{"compound": "Cs3TaO3(O2)", "space_group": "Cm", "method": "DFT-r2SCAN", "total magnetic moment [μB per formula unit]": 0.00}
{"compound": "Gd₄O₄Se₃", "space_group": "Cm", "method": "DFT-r2SCAN", "magnetic moment [μB per formula unit]": 0.00}
{"compound": "PuNa₃Sb₂Te₆", "space_group": "C2/m", "method": "r2SCAN+rVV10", "net moment [μB/formula unit]": 5.00}
{"compound": "LaGeSb", "space_group": "Cmcm", "method": "rev-vdW-DF2", "total magnetic moment per formula unit [μ_B]": 0.00}
{"compound": "ZnSrF₄", "space_group": "I4₁/a", "method": "DFT-r2SCAN", "total spin moment per formula unit [μB]": 0.00}
{"compound": "TaIrTi₈O₂₀", "space_group": "I-4", "method": "DFT-r2SCAN", "total magnetic moment [μB per formula unit]": 0.00}
{"compound": "Ni2Co2Se5", "space_group": "P63/mmc", "method": "r2SCAN+rVV10", "magnetic moment [μB per formula unit]": 0.00}
{"compound": "TaSn₃Zr₂LiO₁₃", "space_group": "P2₁", "method": "DFT-HSE06", "magnetic moment per formula unit [μB]": 0.00}
{"compound": "PtIr₄", "space_group": "R-3m", "method": "DFT-r2SCAN", "magnetic moment per formula unit [μB]": 0.00}
{"compound": "CuFr₂Cl₅", "space_group": "P4/mmm", "method": "MS2", "remark": "another spin order may be lower", "total spin moment [μB/formula unit]": 1.26}
{"compound": "Hf₂LaTlS₆", "space_group": "Pmn2₁", "method": "r2SCAN+rVV10", "total magnetic moment [μB/formula unit]": 0.00}
{"compound": "RhIrMnHf", "space_group": "F-43m", "method": "PBEsol+SOC", "total spin moment per formula unit [μB]": 4.76}
{"compound": "(C₃H₇N₂S₃)(SCN)", "space_group": "P1", "method": "r2SCAN+D4", "net moment per formula unit [μB]": 0.00}
{"compound": "YDyO₃", "space_group": "C2", "method": "DFT-r2SCAN", "remark": "4f moments left out", "net moment per formula unit [μB]": 0.00}
{"compound": "ZnSiO₄H₂", "space_group": "C2", "method": "r2SCAN+D4", "magnetic moment [μB per formula unit]": 0.00}
{"compound": "Fe₄BaSb₂O₁₂", "space_group": "I4/m", "method": "r2SCAN+U", "total spin moment [μB per formula unit]": 0.00}
{"compound": "HfNiY₃N₅", "space_group": "C2/m", "method": "DFT-r2SCAN", "remark": "the magnetic order is undecided", "magnetic moment [μB per formula unit]": 0.21}
{"compound": "Sr2CaTi3O9", "space_group": "P4/mmm", "method": "DFT-r2SCAN", "magnetic moment per formula unit [μB]": 0.00}
{"compound": "Rb₂GeAs₂", "space_group": "Ibam", "method": "r2SCAN+rVV10", "magnetic moment per formula unit [μB]": 0.00}
{"compound": "Cu₃RhH", "space_group": "C2/m", "method": "DFT-r2SCAN", "magnetic moment [μB/formula unit]": 0.00}
{"compound": "NiPt6Al2", "space_group": "Fmmm", "method": "DFT-r2SCAN", "net moment per formula unit [μB]": 0.00}
{"compound": "TiZnNa₂O₄", "space_group": "C2", "method": "DFT-r2SCAN", "net magnetic moment [μB/formula unit]": 0.00}
{"compound": "In₂Mg₃S₆", "space_group": "C2/m", "method": "DFT-r2SCAN", "magnetic moment [μB per formula unit]": 0.00}
{"compound": "zinc cyanamide", "space_group": "I-4m2", "method": "B3LYP", "total magnetization [μB per formula unit]": 0.00}
{"compound": "Zr2NiCo3", "space_group": "R-3m", "method": "DFT-PBE", "total magnetic moment [μB/formula unit]": 1.11}
{"compound": "ReLa₆O₁₂", "space_group": "R-3", "method": "DFT-r2SCAN", "total magnetic moment [μB/formula unit]": 1.00}
{"compound": "Hf₂CsGe₂S₂", "space_group": "I4/mmm", "method": "r2SCAN+rVV10", "net moment [μB/formula unit]": 0.00}
{"compound": "molybdenum(VI) oxide", "space_group": "P31c", "method": "r2SCAN+U", "magnetic moment [μB per formula unit]": 0.00}
{"compound": "ZrSnSi", "space_group": "C2/c", "method": "DFT-r2SCAN", "net magnetic moment [μB/formula unit]": 0.00}
{"compound": "MnCoPd3Ni3", "space_group": "P-4m2", "method": "DFT-r2SCAN", "remark": "another spin order may be lower", "net magnetic moment [μB per formula unit]": 9.21}
{"compound": "Ru₂LaP₂", "space_group": "I4/mmm", "method": "DFT-PBE", "total magnetization [μB per formula unit]": 0.00}
{"compound": "cubic VCaO₃", "space_group": "Pm-3m", "method": "DFT-PBE", "remark": "doubtful", "net moment per formula unit [μB]": 0.00}